{"compound": "YNiSn2", "space_group": "Pnma", "method": "r2SCAN meta-GGA", "energy above hull [meV/atom]": 0.0, "cohesive energy [eV/atom]": 4.42, "states at Fermi level [per eV per atom]": 0.33, "unenhanced Sommerfeld coefficient [mJ/(mol K²)]": 3.12, "density [g/cm³]": 7.39, "formation energy with spin-orbit coupling [eV/atom]": -0.600}
{"compound": "Ca3 Co2 Ga9", "space_group": "#71", "method": "r2SCAN meta-GGA", "energy above hull [meV/atom]": 66, "cohesive energy [eV/atom]": 3.34, "states at Fermi level [per eV per atom]": 0.34, "unenhanced Sommerfeld coefficient [mJ/(mol K²)]": 11.1, "density [g/cm³]": 5.78}
{"compound": "La3CuAg3", "space_group": "Imm2", "method": "r2SCAN meta-GGA", "energy above hull [meV/atom]": 24, "cohesive energy [eV/atom]": 3.71, "states at Fermi level [per eV per atom]": 0.76, "unenhanced Sommerfeld coefficient [mJ/(mol K²)]": 12.53, "density [g/cm³]": 7.27}
{"compound": "Cu1 Ge6 Ni3", "space_group": "#139", "method": "r2SCAN, quasi-harmonic to first order, at constant pressure, with the electrons' part, if any", "heat capacity at constant pressure at 300 K by r2SCAN [J/(mol K)]": 248}
{"compound": "Hf1 S4 Sb1", "space_group": "#12", "method": "r2SCAN+rVV10", "energy above hull [meV/atom]": 73, "cohesive energy [eV/atom]": 4.61, "states at Fermi level [per eV per atom]": 0.31, "unenhanced Sommerfeld coefficient [mJ/(mol K²)]": 4.44, "density [g/cm³]": 5.11, "formation energy with spin-orbit coupling [eV/atom]": -0.969}
{"compound": "Au1 Ti1 Zr2", "space_group": "#131", "method": "PBEsol+DMFT", "electronic heat capacity coefficient γ [mJ/(mol K²)]": 13.212}
{"compound": "Mn2AlB2 MAB phase", "space_group": "#65", "system": "ε_biax = +3% in the (001) plane", "method": "PBEsol+DMFT", "electronic heat capacity coefficient γ [mJ/(mol K²)]": 22.165}
{"compound": "Ba2 N3 V1", "space_group": "#64", "method": "r2SCAN meta-GGA", "isochoric heat capacity (50 K) [J/(mol K)]": 34.8, "isochoric heat capacity (100 K) [J/(mol K)]": 66.6, "isochoric heat capacity (200 K) [J/(mol K)]": 102.0, "isochoric heat capacity (298 K) [J/(mol K)]": 120.0, "isochoric heat capacity (600 K) [J/(mol K)]": 139.8, "isochoric heat capacity (1000 K) [J/(mol K)]": 145.8}